| crystal | space group | case | functional | remark | result |
|---|---|---|---|---|---|
| rhombohedral LiTaO<sub>3</sub>(11-20)/tetragonal MnO<sub>2</sub>(100) | - | - | r2SCAN+rVV10 with HSE06 band edges | - | valence offset (film less substrate) -1.15 eV; conduction offset (film less substrate) 2.31 eV |
| Sc<sub>3</sub>PtIn<sub>3</sub>Ge<sub>2</sub> (scandium platinum indium germanide) | P-62m | - | r2SCAN | - | permittivity at 633 nm (ε1) 12; permittivity at 633 nm (ε2) 23 |
| CCTO (CCTO) | - | - | r2SCAN | - | highest phonon frequency 763 cm-1; mean phonon frequency 356 cm-1; Debye temperature of the mean phonon frequency 682 K; widest phonon gap 109 cm-1; zero point energy 66.2 meV/atom; isochoric specific heat at 298 K 0.626 J/(g K) |
| h-BN | P63/mmc | Al on B's site next to C on B's site | PBE0 | some electrons of Al_B–C_B(-2) may be the host's own; the host may rearrange around Al_B–C_B(-2); some electrons of Al_B(-2) may be the host's own | binding energy (positive if they attract) (Al_B(-2) + C_B(0) → Al_B–C_B(-2)) 0.28 eV |